r2SCAN predicts that Cu2Pd3Mn2 (C2/m, #12) has a mean Bader charge on manganese atoms of 0.84 e, a mean Bader charge on palladium atoms of -0.58 e and a mean Bader charge on copper atoms of 0.03 e.